Simulation summary

formula; space group; system; theory; remark; result
ordered CuIn0.5Al0.5Te2; I-4; Sn_In center; r2SCAN+rVV10 with HSE06 band edges; -; emission width at 300 K (hole capture at charge 0) 0.21 eV
alpha-cuprous aluminum chloride; -; Mg_Al center; r2SCAN with HSE06 band edges; further charges may be stable; emission width at 300 K (electron capture at charge 0) 0.36 eV
Ba3SrTi4O12; I4mm; Ti vacancy; r2SCAN with HSE06 band edges; "further charges may be stable; By its imaginary polar vibration the perfect crystal would distort at 0 K, and these numbers are for the undistorted form"; emission width at 300 K (electron capture at charge +1) 0.79 eV
Li7TaO6; R3; O_i center; r2SCAN with HSE06 band edges; -; emission width at 300 K (hole capture at charge -1) 0.84 eV